Simulation summary

* TbPt4In (F-43m), (100) surface, ending in half a plane of Tb over 2 Pt: r²SCAN γ_surf 1.37 J/m^2
* triclinic CdZn₁₅Si₈O₄₀ (P1), (021) facet: r²SCAN γ_surf 0.70 J/m^2
* cubic Zn₂Co₃MoS₈ (P-43m), (110) facet, NSP calculation: r²SCAN (remark: may be polar) γ_surf 1.03 J/m^2
* eitelite Na₂Mg(CO₃)₂, (01-12) facet, top layer O, then Na: r²SCAN γ_surf 0.64 J/m^2